Q: What does PET-MAD-S 1.6 (machine-learned potential) give for Fr$_2$BaSrF$_6$ (Fm-3m)?
A: The cell volume (40 atoms) is 967.3 Å³.

Q: What does GGA-PBEsol give for Ti$_3$VO$_8$ (C2/m)?
A: The cell volume (24 atoms) is 244.2 Å³.